Calculated properties

At the r²SCAN level, Ir(NO2)3 in R3 shows a net moment of 0.00 μB/formula unit. According to r²SCAN, V3W2Si3 in P63/mcm has a net moment of 0.00 μB/formula unit. At the r²SCAN level, HgB4O7 in Pmn21 shows a net moment of 0.00 μB/formula unit. At the r²SCAN level, NiPt9Ga2 in P4/mmm shows a net moment of 0.00 μB/formula unit. According to r²SCAN, La3Cu2Ge4 in C2/m has a net moment of 0.00 μB/formula unit. At the r2SCAN+rVV10 level, Ca3La8N9H2 in P-1 shows a net moment of 0.00 μB/formula unit. According to r2SCAN+rVV10, InBr3 in R-3c has a net moment of 0.00 μB/formula unit. According to r²SCAN, Cs3TaO4 in Pnma has a net moment of 0.00 μB/formula unit. According to DFT-LDA, GdFe3(BO3)4 in R32 (remark: in its own antiferromagnetic order) has a net moment of 0.00 μB/formula unit. According to DFT-LDA, SbVSe4 in P-6m2 (remark: another spin order may be lower) has a net moment of 0.79 μB/formula unit. According to r²SCAN, Sc2Fe3Si in R-3m has a net moment of 0.00 μB/formula unit. At the r2SCAN+rVV10 level, Na2ThBr6 in Pnnm shows a net moment of 0.00 μB/formula unit. According to GGA-PBEsol, In4FeRu3Ga4 in Imm2 (remark: another spin order may be lower) has a net moment of 0.88 μB/formula unit. At the HISS level, Eu4SSe2Te in Cmmm (remark: another spin order may be lower) shows a net moment of 28.0 μB/formula unit. At the GGA-PBEsol level, NaLi2Cl3 in P21/c shows a net moment of 0.00 μB/formula unit. According to HSE, Zn2PN3 in Cmc21 has a net moment of 0.00 μB/formula unit.